CrNbO<sub>5</sub> in P4/n, No. 85 was studied in r2SCAN+U+rVV10, where its unit cell volume (14 atoms) equals 178.1 Å³ and its volume per atom equals 12.72 Å³. MgAu<sub>2</sub>Al in P4/mmm, No. 123 was studied in r2SCAN, where its unit cell volume equals 67.20 Å³ and its number of formula units Z equals 1. Within PBE, Ba<sub>2</sub>SnTiO<sub>6</sub> in P4/mmm, No. 123 is found to have a unit cell volume of 141.0 Å³, a number of atoms in the cell of 10 and a volume per atom of 14.10 Å³. LiAlGe<sub>2</sub>Se<sub>4</sub> in P2<sub>1</sub>/c, No. 14 was studied in r2SCAN+D4, where its unit cell volume (32 atoms) equals 756.2 Å³. Within PET-OMat-S (machine-learned potential), Ba<sub>2</sub>PbSb<sub>2</sub> in Cmc2<sub>1</sub>, No. 36 is found to have a unit cell volume (Z = 4) of 814.3 Å³. Within r2SCAN, AgReO<sub>4</sub> (silver perrhenate) in I-4, No. 82 is found to have a unit cell volume of 340.5 Å³ and a number of formula units Z of 2. Mg6La4CuAg in Fmm2 was studied in PBEsol, where its volume of the conventional unit cell equals 1220 Å³ and its number of formula units Z equals 4. LaInGeO in P4/nmm, No. 129 was studied in r2SCAN, where its cell volume V equals 171.4 Å³ and its number of atoms in the cell equals 8.